1. YAlSe3 (Pm): HSE06 calculated minimum direct band gap 2.48 eV, calculated fundamental gap including spin–orbit effects 2.40 eV
2. GaSnSbO6 (P-31c): r²SCAN O quadrupolar coupling constant C_Q (absolute value) 7.09 MHz, highest NQR transition frequency for O 2.00 MHz
3. CuHf10Sb5 (No. 97): r²SCAN DOS at the Fermi level 0.48 per eV per atom
4. Lu2SiO5 (No. 14), substitutional As impurity at the Si site (As_Si): r2SCAN with HSE06 band edges full width at half maximum of the emission band at 300 K for hole capture at charge -1 0.76 eV
5. Ti2Rb3Cl9(021) surface (No. 36), Cl termination above Rb, from the bulk band edges: r2SCAN+U+rVV10 surface electron affinity χ 3.51 eV
6. AlZn2AgTe4 (No. 121): r2SCAN+rVV10 and r2SCAN band center of the strongest IR absorption 306 cm⁻¹, intensity of the strongest infrared line 483 km/mol, total infrared intensity 1393 km/mol, maximum polar LO phonon wavenumber 330 cm⁻¹
7. AuLuSSe (No. 166): LDA calculated bandgap 0.68 eV
8. RhMnNbTi (No. 99): r²SCAN shear modulus of elasticity 76.6 GPa, Young's modulus 197 GPa, Poisson ratio (ν) 0.29, crystallographic density D_x 8.11 g/cm^3, K 152 GPa, universal anisotropic index 0.54